Calculated properties

[r²SCAN] SrIn2 [P6_3/mmc, no. 194]: cell volume V = 178.7 Å³, number of atoms in the cell = 6